First-principles data

r2SCAN+U predicts that NiFe3Sb2(PO4)6 (R3) has an electron eff. mass (ab plane) of 5.6 m_e.

r²SCAN predicts that SrVHO2 (P4/mmm) has a hydrogen electric field gradient (V_zz) of 1.04 ×10²¹ V/m², a quadrupole asymmetry parameter for hydrogen of 0.00, a H NQCC (absolute value) of 0.072 MHz and a highest ν_NQR(H) of 0.054 MHz.

r2SCAN with HSE06 band edges gives an aluminum dopant on a silicon site in Ba2ZnSi2O7 (C2/c) (in the growth limit that most favours this defect) (remark: further charges may be stable) an energy of defect formation with the Fermi level at the gap centre of 0.32 eV.

r²SCAN predicts that InGa2 (P63/mmc) (remark: elastically unstable) has a ρ of 6.69 g cm⁻³.

r²SCAN gives Ba2Pt4Ga3Sn (P-4m2) an average atomic basin volume of barium from Bader analysis of 24.1 Å^3, an average atomic basin volume of platinum from Bader analysis of 25.8 Å^3, an average atomic basin volume of gallium from Bader analysis of 15.4 Å^3 and an average atomic basin volume of tin from Bader analysis of 20.3 Å^3.

r²SCAN predicts that BaRhZn2 (R3m) has a ρλ perpendicular to the c-axis of 17.88 10⁻¹⁶ Ω m² and a c-axis resistivity scaling figure of merit (ρ_0λ) of 39.90 10⁻¹⁶ Ω m².

r²SCAN predicts that In5Sn7 (Pmm2) has an interband contribution to ε_2 at 0.5 eV of 235, an interband contribution to ε_2 at 0.75 eV of 105, an interband contribution to ε_2 at 1 eV of 66, an interband contribution to ε_2 at 1.25 eV of 47, an interband contribution to ε_2 at 1.5 eV of 36 and an interband contribution to ε_2 at 2 eV of 21.

MACE-MPA-0 (machine-learned potential) predicts that Ga2AlN2Sb (P3m1) has a lowest optical-branch frequency at the BZ center (negative for an imaginary mode) of 40.87 cm-1.

r²SCAN predicts that RhGa2Ge (Cmcm) has a DOS at E_F of 0.20 per eV per atom.

PBEsol with spin–orbit coupling predicts that NiCuAuZn (Pmmm) has a plasma frequency of 5.0 eV, a ⟨v_F²⟩^(1/2) of 0.71 ×10⁶ m/s, a D(E_F) including both spins of 0.25 per eV per atom, an electron–phonon mass-enhancement parameter λ of 0.13, a transport electron-phonon coupling constant of 0.14 and a phonon energy at 50% of the integrated transport EPC strength λ_tr of 14 meV.

r²SCAN predicts that NaYAs2O7 (C2) (+2% uniaxial strain along [100], other dimensions held) has a lowest optical-branch frequency at the BZ center (negative for an imaginary mode) of -35.90 cm-1, an average electronic part of the relative permittivity of 2.880 and a static refractive index n(0) averaged over directions of 1.697.

r²SCAN gives Tc3NiP4 (Pm) an interband contribution to ε_2 at 0.5 eV of 27, an interband contribution to ε_2 at 0.75 eV of 20, an interband contribution to ε_2 at 1 eV of 19, an interband contribution to ε_2 at 1.25 eV of 20, an interband contribution to ε_2 at 1.5 eV of 23 and an interband contribution to ε_2 at 2 eV of 20.